Simulation summary

Crystal & Space group & Functional & Result \\
\hline
Al$_{2}$Au$_{2}$Pd$_{3}$ & C2/m, monoclinic & r2SCAN & cell volume V (14 atoms) 217.4 Å³ \\
YLiSeTe & R3m, rhombohedral & r2SCAN & cell volume (hexagonal axes) 310.8 Å³; number of formula units Z 3; volume per atom 25.90 Å³ \\
rutile SnO$_{2}$ & - & PBE & volume of the conventional unit cell (Z = 2) 74.98 Å³ \\
WTi4C5 & P-6m2 & r2SCAN & conventional cell volume (10 atoms) 106.5 Å³ \\
PbSrBa$_{2}$F$_{4}$Cl$_{2}$I$_{2}$ & Pm, monoclinic & PBE+D3(BJ) & volume of the unit cell 304.1 Å³; number of formula units Z 1 \\
Ge$_{3}$S$_{2}$Se & I4/mmm, tetragonal & r2SCAN & cell volume 246.1 Å³; number of atoms in the cell 12 \\
Cu2S & R-3m & r2SCAN+rVV10 & cell volume (hexagonal axes) 261.5 Å³; number of atoms in the cell 18 \\
TiZr$_{15}$Zn$_{16}$N$_{32}$ & P3m1, trigonal & r2SCAN & cell volume 779.5 Å³; number of formula units Z 1 \\
Al$_{2}$Sc$_{2}$La$_{3}$BO$_{12}$ & I4$_{1}$/acd, tetragonal & HSE06 & unit cell volume 1963 Å³; number of formula units Z 8 \\
ZnCuO$_{2}$ & P3m1, trigonal & SevenNet-l3i5 (machine-learned potential) & cell volume 48.28 Å³; number of atoms in the cell 4 \\
Al$_{3}$InAs$_{4}$ & Pm, monoclinic & LDA & unit cell volume 187.8 Å³; number of formula units Z 1 \\
CrMo$_{3}$ & Immm, orthorhombic & HSE06 & unit-cell volume 115.6 Å³; number of formula units Z 2 \\
Pd$_{2}$Ca & Imma, orthorhombic & PET-OMat-S (machine-learned potential) & unit cell volume (Z = 4) 248.1 Å³; volume per atom 20.67 Å³ \\
BaAgIn6 & P4/mmm & HISS+SOC & cell volume 220.5 Å³; number of formula units Z 1; volume per atom 27.56 Å³ \\
ZnHgO$_{2}$ & P4$_{2}$/mmc, tetragonal & r2SCAN+rVV10 & cell volume V 128.2 Å³; number of formula units Z 2 \\
Ta3Se8Br6 & P-1 & r2SCAN+rVV10 & unit-cell volume (34 atoms) 954.7 Å³ \\
Nb$_{2}$ZrMgS$_{6}$ & Cm, monoclinic & r2SCAN & volume of the unit cell (20 atoms) 391.4 Å³ \\
cubic Mg$_{2}$Ge & - & PBEsol & volume of the unit cell 257.2 Å³; number of formula units Z 4; volume per atom 21.44 Å³ \\
FeNi & Pmma & EAM (force field) & unit cell volume 45.66 Å³; number of formula units Z 2 \\
RuNiIr & I4mm & rev-vdW-DF2 & unit-cell volume 77.95 Å³; number of atoms in the cell 6 \\
FeAgKTe$_{2}$ & I$\bar{4}$m2, tetragonal & r2SCAN & conventional cell volume 293.6 Å³; number of formula units Z 2 \\
HfTi5Zn6 & Immm & r2SCAN & cell volume V (Z = 2) 376.1 Å³ \\
MgCd2S3 & P-3m1 & r2SCAN & cell volume 116.7 Å³; number of formula units Z 1; volume per atom 19.45 Å³ \\
Ag$_{3}$Li & Pm$\bar{3}$m, cubic & r2SCAN+D4 & unit-cell volume 65.20 Å³; number of atoms in the cell 4 \\
C$_{6}$H$_{9}$KO$_{8}$ & P2$_{1}$, monoclinic & r2SCAN+rVV10 & unit cell volume 421.4 Å³; number of atoms in the cell 48; volume per atom 8.780 Å³ \\
NdPd2Sn2 & P4/nmm & r2SCAN & unit-cell volume (10 atoms) 222.1 Å³; volume per atom 22.21 Å³ \\
PTe & I4/mmm, tetragonal & HSEsol & volume of the conventional unit cell 193.7 Å³; number of atoms in the cell 8; volume per atom 24.21 Å³ \\
CaBa$_{4}$O$_{5}$ & I4/m, tetragonal & HSEsol+SOC & cell volume V 381.2 Å³; number of formula units Z 2; volume per atom 19.06 Å³ \\
Cu3Zn3Te2O12 & I213 & r2SCAN+U & cell volume V 882.4 Å³; number of atoms in the cell 80; volume per atom 11.03 Å³ \\
CaNbSbO6 & Cm & r2SCAN & unit-cell volume 249.0 Å³; number of atoms in the cell 18 \\
Ra$_{3}$BaF$_{8}$ & Pm$\bar{3}$m, cubic & PET-MAD-S 1.6 (machine-learned potential) & cell volume 261.5 Å³; number of atoms in the cell 12 \\
SnSc$_{2}$ & P6$_{3}$/mmc, hexagonal & r2SCAN+rVV10 & unit cell volume (6 atoms) 134.7 Å³ \\